Calculated properties

When Ni4Pt15Cu [P4/mmm] is calculated with r²SCAN, the volume of the conventional unit cell is 286.2 Å³ and the number of formula units Z is 1.

When Ni2AuSn4 [C2/m] is calculated with MACE-MPA-0 (machine-learned potential), the unit-cell volume (Z = 2) is 286.9 Å³.

We ran BEEF-vdW on Co2LiSi [Fm-3m] and found that its unit-cell volume is 164.1 Å³ and its number of formula units Z is 4.

We ran PET-OMAD-S (machine-learned potential) on ordered Mg0.25Cd0.75Te [R3m] and found that its volume of the conventional unit cell (hexagonal axes, 24 atoms) is 816.6 Å³ and its volume per atom is 34.02 Å³.

We ran PBE on GeSi2N4 [P21/m] and found that its unit-cell volume is 157.9 Å³ and its number of formula units Z is 2.

We ran SevenNet-l3i5+D3(BJ) (machine-learned potential) on ordered GaTe0.5Se0.5 [R3m] and found that its cell volume V (hexagonal axes, 12 atoms) is 332.9 Å³.

When BaPb2 [P6/mmm] is calculated with PET-OMat-S (machine-learned potential), the unit-cell volume (3 atoms) is 121.5 Å³.

When AgTlSiSe4 [I-4] is calculated with PBEsol, the unit cell volume is 353.1 Å³ and the number of formula units Z is 2.